Computed values

We ran DFT-r2SCAN on Ba4YBi3O12 (Im-3m) and found that its theoretical VBM–CBM gap is 0.00 eV.
When GaAl5N5Sb (P3m1) is calculated with SCAN, the electronic DOS in a window of about ±0.4 eV centered on the Fermi energy is 0.089 states/eV per atom.